Calculated properties

RuRhAl in Cmcm, No. 63
functional: PBEsol+DMFT
Sommerfeld coefficient γ: 9.300 mJ/(mol K²)

MnRhGe in P6_3/mmc, No. 194
functional: DFT-r2SCAN
distance to the convex hull: 69 meV per atom
cohesive energy (E_coh): 4.65 eV/atom
electronic DOS g(EF): 0.42 per eV per atom
Sommerfeld constant without mass enhancement: 2.94 mJ/(mol K²)
ρ_calc: 8.86 g/cc

PdCuZn6 in C2/m, No. 12
functional: DFT-r2SCAN
distance to the convex hull: 72 meV per atom
cohesive energy (E_coh): 2.27 eV/atom
electronic DOS g(EF): 0.23 per eV per atom
Sommerfeld constant without mass enhancement: 4.32 mJ/(mol K²)
ρ_calc: 8.43 g/cc

BaLaPd2Zn2 in P-3m1, No. 164
functional: DFT-r2SCAN
distance to the convex hull: 6 meV per atom
cohesive energy (E_coh): 3.48 eV/atom
electronic DOS g(EF): 0.71 per eV per atom
Sommerfeld constant without mass enhancement: 9.96 mJ/(mol K²)
ρ_calc: 6.97 g/cc

Cd3SeS2 in Fdd2
functional: r2SCAN+rVV10
heat capacity at constant volume (50 K): 57.0 J/(mol K)
heat capacity at constant volume (100 K): 97.2 J/(mol K)
heat capacity at constant volume (200 K): 130.8 J/(mol K)
heat capacity at constant volume (298 K): 140.4 J/(mol K)
heat capacity at constant volume (600 K): 147.0 J/(mol K)
heat capacity at constant volume (1000 K): 148.8 J/(mol K)

MnGaNbO6 in P4_2nm, No. 102
functional: r2SCAN+U
lattice vibrational entropy at 50 K: 5.4 J/(mol K)
lattice vibrational entropy at 100 K: 27.0 J/(mol K)
lattice vibrational entropy at 200 K: 88.2 J/(mol K)
lattice vibrational entropy at 298 K: 145.8 J/(mol K)
lattice vibrational entropy at 600 K: 277.2 J/(mol K)
lattice vibrational entropy at 1000 K: 386.1 J/(mol K)

TiTa2W in Immm, No. 71
functional: PBEsol+DMFT
Sommerfeld coefficient γ: 10.784 mJ/(mol K²)

TlPdNpTe3 in P21/m
functional: r2SCAN+rVV10
distance to the convex hull: 96 meV per atom
cohesive energy (E_coh): 3.92 eV/atom
electronic DOS g(EF): 0.40 per eV per atom
Sommerfeld constant without mass enhancement: 5.70 mJ/(mol K²)
ρ_calc: 8.03 g/cc
heat of formation with spin-orbit effects included: -0.665 eV/atom

Mn5Fe5Si6 in Amm2, No. 38
functional: DFT-r2SCAN
distance to the convex hull: 93 meV per atom
cohesive energy (E_coh): 4.47 eV/atom
electronic DOS g(EF): 0.49 per eV per atom
Sommerfeld constant without mass enhancement: 18.4 mJ/(mol K²)
ρ_calc: 6.24 g/cc

Ta2Mo3N5 in P-6m2, No. 187
functional: PBEsol+DMFT
Sommerfeld coefficient γ: 12.18 mJ/(mol K²)

PbFCl-type TbOCl
functional: DFT-r2SCAN
lattice vibrational entropy at 50 K: 7.8 J/(mol K)
lattice vibrational entropy at 100 K: 26.1 J/(mol K)
lattice vibrational entropy at 200 K: 58.5 J/(mol K)
lattice vibrational entropy at 298 K: 82.5 J/(mol K)
lattice vibrational entropy at 600 K: 130.5 J/(mol K)
lattice vibrational entropy at 1000 K: 168.0 J/(mol K)

Rb6PtSn in Amm2, No. 38
functional: DFT-r2SCAN
distance to the convex hull: 47 meV per atom
cohesive energy (E_coh): 1.81 eV/atom
electronic DOS g(EF): 0.58 per eV per atom
Sommerfeld constant without mass enhancement: 11.04 mJ/(mol K²)
ρ_calc: 2.56 g/cc
heat of formation with spin-orbit effects included: -0.120 eV/atom